Calculated properties

According to HSE, Si on Al's site next to Si on Al's site in rhombohedral LaAlO3 in R-3c has a net spin moment (charge +2) of 0 μB.
At the HSE level, P on Si's site next to interstitial F in zinc-blende SiGe in F-43m (an ordered alloy) shows a net spin moment (charge 0) of 0 μB.
According to HSE, a B atom occupying a Si lattice site next to an Al atom occupying a Si lattice site in low quartz (SiO2) (remark: the host may rearrange around Al_Si–B_Si(+1)) has a net spin moment (charge +1) of 1 μB.
According to HSE, Mg on Zr's site next to Sr on Zr's site in monoclinic ZrO2 in P21/c (remark: the host may rearrange around Mg_Zr–Sr_Zr(-2)) has a net spin moment (charge -2) of 0 μB.
According to HSE, a Li interstitial next to a Mg atom occupying a Hf lattice site in m-HfO2 has a net spin moment (charge -1) of 0 μB.
According to HSE, substitutional S next to substitutional C in α-Ge has a net spin moment (charge +1) of 1 μB and a net spin moment (charge 0) of 0 μB.
According to HSE, a P atom occupying a Si lattice site next to an O atom occupying a C lattice site in 3C-SiC has a net spin moment (charge +3) of 0 μB, a net spin moment (charge +2) of 1 μB and a net spin moment (charge +1) of 0 μB.
According to HSE, an As vacancy defect next to a Sn atom occupying an In lattice site in CuAu-I ordered InGaAs2 in P-4m2 (ordered alloy structure) has a net spin moment (charge +2) of 0 μB and a net spin moment (charge 0) of 0 μB.
At the HSE level, a Re atom occupying a W lattice site in 2H-WS2 in P63/mmc (remark: the donor level of Re_W is probably too deep) shows a net spin moment (charge +1) of 0 μB, a net spin moment (charge 0) of 1 μB and a net spin moment (charge -1) of 0 μB.
According to HSE, a La vacancy defect next to a Ge atom occupying a La lattice site in hexagonal La2O3 (remark: the host may rearrange around Ge_La–v_La(0); Ge_La–v_La can rearrange into a lower defect) has a net spin moment (charge 0) of 0 μB.
At the HSE level, a Ca atom occupying an Al lattice site next to a Be atom occupying an Al lattice site in 2H-AlN (remark: the host may rearrange around Be_Al–Ca_Al(+2)) shows a net spin moment (charge +2) of 2 μB.
According to HSE, a Ga-on-As antisite defect next to a C atom occupying an As lattice site in cubic GaAs (remark: another spin is within 0.1 eV) has a net spin moment (charge +1) of 0 μB.
At the HSE level, an Y atom occupying a Hf lattice site next to a Ga atom occupying a Hf lattice site in HfZrO4 in Pc (ordered alloy structure) (remark: the host may rearrange around Ga_Hf–Y_Hf(0)) shows a net spin moment (charge 0) of 0 μB.
According to HSE, a Re atom occupying a Mo lattice site next to a C atom occupying a S lattice site in 2H-MoS2 has a net spin moment (charge +1) of 0 μB, a net spin moment (charge 0) of 1 μB and a net spin moment (charge -1) of 0 μB.
According to HSE, N on O's site next to Si on Al's site in alpha-Al2O3 in R-3c (remark: N_O–Si_Al(+4) may not be converged) has a net spin moment (charge +4) of 0 μB.
At the HSE level, B on N's site in h-BN in P63/mmc shows a net spin moment (charge 0) of 0 μB, a net spin moment (charge -1) of 1 μB and a net spin moment (charge -2) of 0 μB.
At the HSE level, a Li interstitial next to substitutional Al in Si-I shows a net spin moment (charge 0) of 0 μB.
At the HSE level, a W atom occupying an In lattice site next to an Al atom occupying an In lattice site in bixbyite In2O3 shows a net spin moment (charge +3) of 0 μB.
According to HSE, an O atom occupying an As lattice site in cubic AlAs has a net spin moment (charge +1) of 0 μB, a net spin moment (charge 0) of 1 μB and a net spin moment (charge -1) of 0 μB.
According to HSE, a Na atom occupying a Zn lattice site next to a Cl atom occupying a S lattice site in zinc blende ZnS in F-43m has a net spin moment (charge 0) of 0 μB.
According to HSE, a Na atom occupying a Mg lattice site next to a Na atom occupying a Mg lattice site in B1 MgO has a net spin moment (charge 0) of 2 μB, a net spin moment (charge -1) of 1 μB and a net spin moment (charge -2) of 0 μB.
At the HSE level, a H interstitial next to an In atom occupying a Sn lattice site in rutile SnO2 shows a net spin moment (charge +1) of 1 μB and a net spin moment (charge 0) of 0 μB.